Computed values

Crystal & Space group & System & Theory & Remark & Result \\
\hline
Ta2Ni3S8 & Pbam & S vacancy, site 4h at 0.08 0.36 0.5 & r2SCAN with HSE06 band edges & further charges may be stable & zero-phonon energy for hole capture at a centre of charge 0 0.64 eV; Franck–Condon relaxation energy on hole trapping by the 0 charge state 0.11 eV; average vibrational quantum for hole capture by a center of charge 0 25 meV; lower bound on the Huang–Rhys factor S for hole capture in charge state 0 4.5; classical nonradiative hole-trapping barrier (defect charge 0 before capture) 0.62 eV; free-to-bound emission peak (radiative hole capture, initial q = 0) 0.53 eV \\
PdTlCsSe$_{2}$ & Imm2 & - & MACE-MPA-0+D3(BJ) (machine-learned potential) & - & V/N 29.9 Å³/atom \\
Zn$_{5}$RhY$_{6}$ & Cmmm & - & r²SCAN & - & avg. Bader charge (Y) 1.50 e; avg. Bader charge (Rh) -2.19 e; avg. Bader charge (Zn) -1.37 e \\
TaB2 on diamond(111) & - & - & r²SCAN & - & γ$_{int}$ 2.65 J/m² \\
NaNdBr4(101) & No. 2 & - & r²SCAN & - & surface energy σ 0.21 J/m² \\
Li$_{2}$ZrY & Fm$\bar{3}$m & - & HSE & - & min. optical phonon freq. at Γ (imag. as negative) 154.7 cm^-1 \\
hexagonal InGaO3 & P63/mmc & Fe substituting for In, 1 in 6 & r²SCAN & - & cell parameter a 3.305 Å; lattice parameter c 12.03 Å; mean distance between the dopant and its 6 nearest neighbours 2.074 Å; relative change in volume per atom -1.798 % \\
NiPtCo$_{2}$Fe$_{2}$ & P6mm & 1 + 1 superlattice & PBEsol+SOC & - & density of states N(E) averaged over approximately E$_{F}$ ± 0.4 eV 1.103 states/eV per atom; largest atomic spin magnetic moment 2.297 μ_B; maximum absolute local orbital moment 0.069 μ_B \\
TaMgCaN$_{3}$ & Cc & - & r2SCANh & - & calculated minimum direct band gap 4.26 eV; crystallographic density D$_{x}$ 5.42 g/cm³; energy above the lowest-energy combination of other phases 37 meV per atom \\
SnGe2As3 & C2/m & (20-1) surface & optB86b-vdW & - & surface energy σ 0.20 J/m² \\
TiPd6Bi & P4/mmm & - & WC & - & density of states N(E) averaged over approximately E$_{F}$ ± 0.4 eV 0.542 states/eV per atom \\
TmPt2Sn & P63/mmc & - & r²SCAN & - & partial DOS of Tm 5d states at E$_{F}$ per eV and Tm atom 0.46; partial DOS of Pt 5d states at E$_{F}$ per eV and Pt atom 0.19; partial DOS of Sn 5s states at E$_{F}$ per eV and Sn atom 0.033; partial DOS of Sn 5p states at E$_{F}$ per eV and Sn atom 0.50 \\